DFT results

formula  space group  method  width of the fully spin-polarized energy window below the VBM [eV]  energy separation between the spin-up and spin-down conduction band minima [eV]
PuAgNaBr$_{6}$  P$\bar{3}$1c  r²SCAN+U  0.06  1.36